LiBaTeI (P-3m1) | r²SCAN+rVV10, without spin-orbit coupling, averaged at 300 K, over all directions | mean hole effective mass m_h* 2.01 m_e